At the r2SCAN with HSE06 band edges level, yttrium on the hafnium site in triclinic Hf3 O12 Y4 (P-1) (Wyckoff site 2i, x = 0.11, y = 0.14, z = 0.91) shows a no. of unpaired electrons for defect charge +1 of 0.00, a no. of unpaired electrons for defect charge 0 of 1 and a no. of unpaired electrons for defect charge -1 of 0.00.
According to r²SCAN, rhombohedral LaGaO3 (R-3c) (remark: without LO-TO splitting) has an ω_max(Γ) of 719 cm-1.
According to r²SCAN, hexagonal Fe4 Nb1 W1 (11-20) (P63mc) has a surface energy per unit area of 2.83 J m⁻².
According to HSE06, Y3Zn2 (Cmmm) has a calculated band-gap energy of 0.00 eV.
At the r²SCAN level, orthorhombic Cu1 Fe1 (Cmme) shows an average Bader volume of Fe of 11.6 Å3 and an average Bader volume of Cu of 11.8 Å3.
At the r2SCAN+rVV10 level, monoclinic Mn1 Nb1 S4 (C2/m) shows a shear modulus of 25.0 GPa, a modulus of elasticity in tension of 61.3 GPa, a Poisson's ratio of 0.22, a ρ_calc of 3.94 g cm⁻³, an incompressibility K of 32.6 GPa and an AU of 2.5.
According to r²SCAN, tetragonal Ba1 Ga1 Pt2 Zn1 (I-4m2) has a bandwidth of hyperbolic dispersion of 0.00 eV and a ⟨ε2^inter⟩ (800–2500 nm) of 27.
At the RS-DDH level, triclinic C7H7BrN2O (P-1) shows a calculated minimum direct energy gap of 4.830 eV.
At the r2SCAN+rVV10 level, rhombohedral Bi1 Ca1 I1 Sr1 (R-3m) shows an atomic volume of 40.5 Å3/atom.
At the r²SCAN level, orthorhombic Ca2 P2 Pd1 Rh1 (Pmc21) (remark: metallic, and in good metals electrons carry most of the heat) shows a K/G of 2.05, a longitudinal wave speed cL of 5.52 km s⁻¹, a shear-wave speed cs of 3.00 km s⁻¹, an average sound speed v_avg of 3.35 km s⁻¹, a Debye temperature (ΘD) of 370 K and a κ_min of 0.88 W m-1 K-1.
According to HSE06, Hg7P6Br4 (P21/c) has a calculated minimum direct band gap of 2.34 eV, a calculated band gap with SOC of 2.40 eV and a calculated direct band gap with SOC of 2.40 eV.
According to PBE0, orthorhombic nickel orthoborate (Ni3(BO3)2) (Pnnm) has a spin contribution to the Ni magnetic moment of 1.73 μ_B.